Computed values

According to PBEsol, Mn3Fe4Co (P2/m) (at 5 GPa) has a net moment of 1.6 μB per atom.